Simulation summary

Crystal, Symmetry, Case, Functional, Result
Cd2ZnS3, Imm2, at 300 K, DFT-r2SCAN, frequency at which the normalised accumulated lattice thermal conductivity for 100 nm crystallites reaches 50% 51 cm⁻¹; frequency at which the normalised accumulated lattice thermal conductivity for 100 nm crystallites reaches 90% 112 cm⁻¹
Ba2Fe(BO3)2, P-1, at 600 K, r2SCAN+U, frequency at which the normalised accumulated lattice thermal conductivity for 100 nm crystallites reaches 50% 61 cm⁻¹; frequency at which the normalised accumulated lattice thermal conductivity for 100 nm crystallites reaches 90% 334 cm⁻¹
VSb₃Se₈, No. 166, at 300 K, r2SCAN+rVV10, frequency at which the normalised accumulated lattice thermal conductivity for 100 nm crystallites reaches 50% 50 cm⁻¹; frequency at which the normalised accumulated lattice thermal conductivity for 100 nm crystallites reaches 90% 99 cm⁻¹
Cs₂LiAl₃F₁₂, No. 166, at 300 K, DFT-r2SCAN, frequency at which the normalised accumulated lattice thermal conductivity for 100 nm crystallites reaches 50% 140 cm⁻¹; frequency at which the normalised accumulated lattice thermal conductivity for 100 nm crystallites reaches 90% 532 cm⁻¹
bütschliite K₂Ca(CO₃)₂, -, at 300 K, DFT-r2SCAN, frequency at which the normalised accumulated lattice thermal conductivity for 100 nm crystallites reaches 50% 77 cm⁻¹
Y2FeRuO7, Imma, at 300 K, r2SCAN+U, frequency at which the normalised accumulated lattice thermal conductivity for 100 nm crystallites reaches 50% 70 cm⁻¹; frequency at which the normalised accumulated lattice thermal conductivity for 100 nm crystallites reaches 90% 322 cm⁻¹
Mg₂MnHfO₆, No. 146, at 600 K, r2SCAN+U, frequency at which the normalised accumulated lattice thermal conductivity for 100 nm crystallites reaches 50% 83 cm⁻¹; frequency at which the normalised accumulated lattice thermal conductivity for 100 nm crystallites reaches 90% 310 cm⁻¹
Cs2Li3GaO4, Ibam, at 300 K, DFT-r2SCAN, frequency at which the normalised accumulated lattice thermal conductivity for 100 nm crystallites reaches 50% 77 cm⁻¹; frequency at which the normalised accumulated lattice thermal conductivity for 100 nm crystallites reaches 90% 259 cm⁻¹
Ca₄Ta₂O₉, No. 165, at 300 K, DFT-r2SCAN, frequency at which the normalised accumulated lattice thermal conductivity for 100 nm crystallites reaches 50% 68 cm⁻¹; frequency at which the normalised accumulated lattice thermal conductivity for 100 nm crystallites reaches 90% 213 cm⁻¹
ZnIn₂Te₂S₂, No. 1, at 300 K, r2SCAN+rVV10, frequency at which the normalised accumulated lattice thermal conductivity for 100 nm crystallites reaches 50% 38 cm⁻¹; frequency at which the normalised accumulated lattice thermal conductivity for 100 nm crystallites reaches 90% 63 cm⁻¹
BaSrMgS₃, No. 62, at 300 K, r2SCAN+rVV10, frequency at which the normalised accumulated lattice thermal conductivity for 100 nm crystallites reaches 50% 53 cm⁻¹; frequency at which the normalised accumulated lattice thermal conductivity for 100 nm crystallites reaches 90% 181 cm⁻¹
Mg₂GaSbO₆, No. 146, at 600 K, DFT-r2SCAN, frequency at which the normalised accumulated lattice thermal conductivity for 100 nm crystallites reaches 50% 101 cm⁻¹; frequency at which the normalised accumulated lattice thermal conductivity for 100 nm crystallites reaches 90% 213 cm⁻¹
FeIn₂Se₄, No. 121, at 300 K, r2SCAN+rVV10, frequency at which the normalised accumulated lattice thermal conductivity for 100 nm crystallites reaches 50% 42 cm⁻¹; frequency at which the normalised accumulated lattice thermal conductivity for 100 nm crystallites reaches 90% 72 cm⁻¹
Li₂MoO₃(TeO₃), No. 14, at 300 K, DFT-r2SCAN, frequency at which the normalised accumulated lattice thermal conductivity for 100 nm crystallites reaches 50% 52 cm⁻¹; frequency at which the normalised accumulated lattice thermal conductivity for 100 nm crystallites reaches 90% 170 cm⁻¹
Ca₃SnH₂, No. 63, at 300 K, DFT-r2SCAN, frequency at which the normalised accumulated lattice thermal conductivity for 100 nm crystallites reaches 50% 63 cm⁻¹; frequency at which the normalised accumulated lattice thermal conductivity for 100 nm crystallites reaches 90% 198 cm⁻¹
Ba₄SiAs₄, No. 218, at 300 K, r2SCAN+rVV10, frequency at which the normalised accumulated lattice thermal conductivity for 100 nm crystallites reaches 50% 28 cm⁻¹; frequency at which the normalised accumulated lattice thermal conductivity for 100 nm crystallites reaches 90% 62 cm⁻¹